First-principles data

- NaLi2Ba3H9 (space group P-3m1): DFT-r2SCAN 1D u_rms(Na) at 298 K 0.101 Å, 1D u_rms(Li) at 298 K 0.118 Å, 1D u_rms(Ba) at 298 K 0.098 Å, 1D u_rms(H) at 298 K 0.171 Å
- Nd2MoO4(SeO3)2 (space group P-1): DFT-r2SCAN 1D u_rms(Nd) at 298 K 0.075 Å, 1D u_rms(Mo) at 298 K 0.082 Å, 1D u_rms(Se) at 298 K 0.078 Å, 1D u_rms(O) at 298 K 0.105 Å
- dicesium trisulfide (space group Cmc21): r²SCAN+rVV10 1D u_rms(Cs) at 298 K 0.175 Å, 1D u_rms(S) at 298 K 0.173 Å
- Sr2YZrO6 (space group P21/c): DFT-r2SCAN 1D u_rms(Sr) at 298 K 0.097 Å, 1D u_rms(Y) at 298 K 0.076 Å, 1D u_rms(Zr) at 298 K 0.086 Å, 1D u_rms(O) at 298 K 0.108 Å